compound & space group & method & result & lab value \\
\hline
La$_2$Ni$_5$Ir$_5$ intermetallic & Pmmm & r²SCAN & energy above the ground-state hull 1 meV/atom; energy of cohesion 5.99 eV atom⁻¹; N(E$_F$) 0.80 per eV per atom; γ$_{band}$ 22.8 mJ/(mol K²); calculated density 13.42 g/cc; energy of formation including the spin-orbit interaction -0.436 eV atom⁻¹ & - \\
PdSe & P63/mmc & r²SCAN & energy above the ground-state hull 90 meV/atom; energy of cohesion 3.61 eV atom⁻¹; N(E$_F$) 0.46 per eV per atom; γ$_{band}$ 2.20 mJ/(mol K²); calculated density 8.37 g/cc & PdSe (P42/m): density 7.8 g/cm³ \\